First-principles data

C40H24CuN6O6 (space group #2) | r2SCAN+rVV10 | elastic stiffness C45 2.0 GPa | elastic stiffness C46 1.2 GPa | elastic stiffness C56 5.2 GPa
Cs2Li2TiTe4 (space group C222) | r2SCAN+rVV10 | elastic stiffness C11 32.1 GPa | elastic stiffness C12 10.8 GPa | elastic stiffness C13 5.7 GPa | elastic stiffness C22 24.3 GPa | elastic stiffness C23 11.4 GPa | elastic stiffness C33 34.2 GPa
C13H16F3NO (space group P-1) | r2SCAN+rVV10 | elastic stiffness C11 20.4 GPa | elastic stiffness C12 5.2 GPa | elastic stiffness C13 5.6 GPa | elastic stiffness C22 14.5 GPa | elastic stiffness C23 11.6 GPa | elastic stiffness C33 13.1 GPa
LaMgPtAl (space group #12) | r²SCAN | elastic stiffness C44 58.5 GPa | elastic stiffness C55 33.9 GPa | elastic stiffness C66 20.8 GPa | elastic stiffness C15 -6.1 GPa | elastic stiffness C25 5.1 GPa | elastic stiffness C35 -3.7 GPa
V2W3 (space group #2) | r²SCAN | elastic stiffness C45 -4.0 GPa | elastic stiffness C46 16.2 GPa | elastic stiffness C56 1.9 GPa
Sc2ZrFe9 (space group R-3m) | r²SCAN | elastic stiffness C11 235 GPa | elastic stiffness C12 80.3 GPa | elastic stiffness C13 74.3 GPa | elastic stiffness C33 254 GPa | elastic stiffness C44 68.3 GPa | elastic stiffness C14 8.0 GPa
La2MnFeO6 (space group #2) | r2SCAN+U | elastic stiffness C11 249 GPa | elastic stiffness C12 133 GPa | elastic stiffness C13 127 GPa | elastic stiffness C22 239 GPa | elastic stiffness C23 126 GPa | elastic stiffness C33 277 GPa
monoclinic Cr3Se4 (space group #12) | r²SCAN | elastic stiffness C11 109 GPa | elastic stiffness C12 39.0 GPa | elastic stiffness C13 44.5 GPa | elastic stiffness C22 134 GPa | elastic stiffness C23 52.2 GPa | elastic stiffness C33 119 GPa
Ni2PtSi (space group Fmmm) | r²SCAN | elastic stiffness C11 295 GPa | elastic stiffness C12 180 GPa | elastic stiffness C13 190 GPa | elastic stiffness C22 340 GPa | elastic stiffness C23 191 GPa | elastic stiffness C33 308 GPa
quaternary Heusler CrFeCoGa (space group F-43m) | r²SCAN | elastic stiffness C11 191 GPa | elastic stiffness C12 104 GPa | elastic stiffness C44 133 GPa
Rh3Pd2B2 (space group #12) | r²SCAN | elastic stiffness C46 13.2 GPa
orthorhombic perovskite BaZrS3 | r2SCAN+rVV10 | elastic stiffness C11 118 GPa | elastic stiffness C12 45.2 GPa | elastic stiffness C13 65.2 GPa | elastic stiffness C22 143 GPa | elastic stiffness C23 58.0 GPa | elastic stiffness C33 109 GPa